[HSE06] CoSO₄ (Pmn2₁): largest absolute integrated magnetization in any Co atomic sphere = 2.64 μB [measured: CoSO4 (β, Pnma): ordered moment 3.8 μB (for Co, 4.2 K)]
[r2SCAN] NpRh₃Tl₃S₈ (R3̄m): cohesive energy = 4.16 eV atom⁻¹, density = 7.12 g/cm3, formation energy with SOC = -0.768 eV atom⁻¹
[r²SCAN+rVV10] film of Co(0001) on orthorhombic perovskite-structured LaScO₃(100): vertical distance across the interface = 1.64 Å
[r2SCAN] anhydrous carnotite (VUKO₆): elastic stiffness C44 = 36.8 GPa, elastic stiffness C55 = 13.1 GPa, elastic stiffness C66 = 11.4 GPa, elastic stiffness C15 = -7.2 GPa, elastic stiffness C25 = -11.5 GPa, elastic stiffness C35 = -22.1 GPa